DFT results

Task: estimate the SevenNet-0 (machine-learned potential) result for sodium lanthanum titanate (NaLaTi2O6) (P4/mmm).
Answer: cell volume V (Z = 1) 119.7 Å³

Task: estimate the PBEsol result for wurtzite HgS (P63mc).
Answer: unit cell volume 102.2 Å³ and number of formula units Z 2

Q: What does optB88-vdW give for AgSbSn (F-43m)?
A: The unit cell volume is 328.5 Å³, the number of formula units Z is 4 and the volume per atom is 27.38 Å³.

Task: estimate the r2SCAN+D3(BJ)-ATM result for Sn2HfO4 (P42/mbc).
Answer: unit cell volume (Z = 4) 476.5 Å³

Task: estimate the PBEsol result for Al2MgY3 (P4/mmm).
Answer: conventional cell volume (Z = 1) 143.2 Å³ and volume per atom 23.87 Å³

Task: estimate the PET-OMat-S (machine-learned potential) result for Ni3Au3Sn2 (R-3m).
Answer: volume of the unit cell (hexagonal axes) 399.9 Å³ and number of formula units Z 3

Q: What does HSE06 give for Cu2MgSn (Fm-3m)?
A: The volume of the conventional unit cell (16 atoms) is 259.7 Å³ and the volume per atom is 16.23 Å³.

Q: What does MACE-MPA-0 (machine-learned potential) give for Ge3Pd5Pt (Amm2)?
A: The volume of the unit cell (Z = 2) is 280.2 Å³.

Task: estimate the r2SCAN+rVV10 result for GeSi2Zr (I4/mmm).
Answer: unit cell volume (8 atoms) 132.3 Å³

Task: estimate the r2SCAN+U result for Cu2O8Ru3 (C2/m).
Answer: unit cell volume (26 atoms) 284.7 Å³

Q: What does MACE-MPA-0 (machine-learned potential) give for Co3Fe4Mn (Cmmm)?
A: The unit cell volume is 185.5 Å³ and the number of formula units Z is 2.

Q: What does SCAN give for CdPb2S4Sn (Pmm2)?
A: The unit cell volume (Z = 1) is 195.6 Å³ and the volume per atom is 24.45 Å³.

Task: estimate the PBEsol result for Al2AsGaInN3 (Pm).
Answer: unit-cell volume (8 atoms) 113.7 Å³

Q: What does r2SCAN+rVV10 give for LaSe4SiTl (P21)?
A: The conventional cell volume is 397.2 Å³, the number of formula units Z is 2 and the volume per atom is 28.37 Å³.

Task: estimate the r2SCAN+U result for Rh2WO6 (P42/mnm).
Answer: unit cell volume (Z = 2) 194.2 Å³

Q: What does r2SCAN give for BeGe2HgP4 (Aem2)?
A: The unit cell volume is 636.1 Å³, the number of formula units Z is 4 and the volume per atom is 19.88 Å³.

Task: estimate the r2SCAN+U result for C2Ge3Ni2O12 (C2/m).
Answer: unit cell volume (Z = 2) 400.1 Å³ and volume per atom 10.53 Å³

Task: estimate the r2SCAN result for Al4N3P (Cm).
Answer: cell volume V (Z = 2) 201.5 Å³

Q: What does r2SCAN give for praseodymium oxyselenide (Pr2O2Se) (P-3m1)?
A: The volume of the unit cell is 100.8 Å³ and the number of atoms in the cell is 5.

Task: estimate the PBEsol result for CoFeNi2 (Cm).
Answer: cell volume V (8 atoms) 84.44 Å³

Q: What does OFR2 give for BaHf2As2 (I4/mmm)?
A: The cell volume V is 250.9 Å³ and the number of atoms in the cell is 10.

Q: What does PBEsol give for F6HfNb (I4/mmm)?
A: The conventional cell volume is 280.2 Å³ and the number of formula units Z is 2.

Q: What does r2SCAN give for GdCdAl3 (I4mm)?
A: The unit cell volume is 207.6 Å³ and the number of formula units Z is 2.

Task: estimate the HSE06 result for B6H5Na5O14 (P-1).
Answer: cell volume V 303.6 Å³ and number of formula units Z 1

Q: What does r2SCAN give for AlGa3P2Sb2 (Pmm2)?
A: The cell volume (8 atoms) is 195.2 Å³ and the volume per atom is 24.40 Å³.

Q: What does vdW-DF-cx give for α-ThSi2-type lanthanum disilicide (I41/amd)?
A: The unit cell volume (12 atoms) is 254.4 Å³.

Task: estimate the r2SCAN+rVV10 result for lithium manganese phosphate (LiMnPO4) (Pnma).
Answer: unit-cell volume 296.0 Å³ and number of atoms in the cell 28

Task: estimate the SevenNet-0 (machine-learned potential) result for Co4Cu5Ni4Ru (Pm).
Answer: unit cell volume (Z = 1) 161.5 Å³

Task: estimate the r2SCAN result for AlGaS2Te (Imm2).
Answer: volume of the unit cell 516.7 Å³, number of formula units Z 4 and volume per atom 25.84 Å³

Task: estimate the PET-OMat-S (machine-learned potential) result for Ir2VZn (P4/mmm).
Answer: unit cell volume (4 atoms) 56.37 Å³

Q: What does HSE06 give for AlCa2O6Ta (Fm-3m)?
A: The unit cell volume is 450.6 Å³ and the number of formula units Z is 4.

Task: estimate the r2SCAN+rVV10 result for La3RuTe2 (I4/mmm).
Answer: volume of the conventional unit cell (12 atoms) 379.7 Å³